Computed values

In0.875Al0.125As0.1875P0.8125/In0.625Al0.375As0.9375P0.0625 heterojunction, strained to InP (110) / HSE06+SOC / electron barrier from the first layer into the second: 0.039 eV / hole barrier from the first layer into the second: -0.228 eV / computed first layer's gap: 1.396 eV / computed second layer's gap: 1.207 eV
ZnS0.5625Te0.4375/Hg0.5625Zn0.4375S0.8125Se0.1875 heterojunction, strained to GaAs (001) / HSE06+SOC / electron barrier from the first layer into the second: -1.476 eV / hole barrier from the first layer into the second: 0.513 eV / computed first layer's gap: 2.200 eV / computed second layer's gap: 1.236 eV
β-AlIn0.25Ga0.75O3/β-Al0.75Ga1.25O3 on β-Al0.75Ga1.25O3(001) / a dielectric-dependent hybrid+SOC / electron barrier from the first layer into the second: 0.171 eV / computed first layer's gap: 5.818 eV / computed second layer's gap: 5.937 eV
Sr0.5Pb0.5HfO3/BiScO3 heterojunction, strained to SrSn0.75Ti0.25O3 (001) / a dielectric-dependent hybrid+SOC (remark: this method failed a lab check: barrier for electrons) / electron barrier from the first layer into the second: -0.683 eV
BaZrO3/Ba0.5Sr0.5ZrO3 heterojunction, strained to LaLuO3 (001) / a dielectric-dependent hybrid+SOC (remark: this method failed a lab check: barrier for electrons) / electron barrier from the first layer into the second: 0.207 eV
Al0.9375Ga0.0625Sb/In0.375Ga0.625Sb heterojunction, strained to InAs0.625Sb0.375 (001) / HSE06+SOC / electron barrier from the first layer into the second: -0.659 eV / hole barrier from the first layer into the second: -0.406 eV / computed first layer's gap: 1.326 eV / computed second layer's gap: 0.261 eV
GaAs/AlP on Al0.5Ga0.5P(001) / HSE06+SOC / electron barrier from the first layer into the second: -0.590 eV / hole barrier from the first layer into the second: 1.34 eV / computed first layer's gap: 1.48 eV / computed second layer's gap: 2.23 eV
LaGa0.5Sc0.5O3/Y0.5Bi0.5LuO3 heterojunction, strained to BaTiO3 (001) / a dielectric-dependent hybrid+SOC (remark: this method failed a lab check: barrier for electrons) / electron barrier from the first layer into the second: -1.44 eV
Al0.5Ga0.5As/Al0.875Ga0.125As heterojunction, strained to GaAs (110) / HSE06+SOC / electron barrier from the first layer into the second: -0.194 eV / hole barrier from the first layer into the second: 0.212 eV / computed first layer's gap: 1.943 eV / computed second layer's gap: 1.961 eV
β-Al0.25In0.5Ga1.25O3/β-Al0.25Ga1.75O3 heterojunction, strained to β-Ga2O3 (010) / a dielectric-dependent hybrid+SOC / electron barrier from the first layer into the second: 0.536 eV / computed first layer's gap: 4.582 eV / computed second layer's gap: 5.240 eV
GaAs/In0.8125Al0.1875P heterojunction, strained to GaAs (001) / HSE06+SOC / electron barrier from the first layer into the second: 0.104 eV / hole barrier from the first layer into the second: 0.465 eV / computed first layer's gap: 1.304 eV / computed second layer's gap: 1.874 eV
InAs/In0.25Al0.75As heterojunction, strained to InP (001) / HSE06+SOC / electron barrier from the first layer into the second: 0.980 eV / hole barrier from the first layer into the second: 0.455 eV / computed first layer's gap: 0.319 eV / computed second layer's gap: 1.75 eV